Computed values

Formula & Symmetry & Theory & Result \\
\hline
scandium zirconium aluminum nitride Sc$_2$Zr$_4$Al$_3$N$_3$ & C2/c & r2SCAN meta-GGA & Sc 3d partial density of states at the Fermi level per eV per Sc atom 0.38; Zr 4d partial density of states at the Fermi level per eV per Zr atom 0.44; Al 3p partial density of states at the Fermi level per eV per Al atom 0.16; N 2p partial density of states at the Fermi level per eV per N atom 0.031 \\
Ba$_2$P$_7$Br & P2$_1$/m & r2SCAN + spin-orbit coupling & electrical conductivity per relaxation time σ/τ of the undoped material at 900 K 0.00024 ×10¹⁸ per Ω m s \\